Computed values

Formula; Space group; System; Theory; S at carrier concentration 1e+18 cm⁻³ and T = 600 K [uV/K]; S at carrier concentration 1e+19 cm⁻³ and T = 600 K [uV/K]; S at carrier concentration 1e+20 cm⁻³ and T = 600 K [uV/K]; S at carrier concentration 1e+21 cm⁻³ and T = 600 K [uV/K]
CaAl2C2; P-3m1; holes; HSE06 with spin–orbit coupling; 689; 491; 299; 131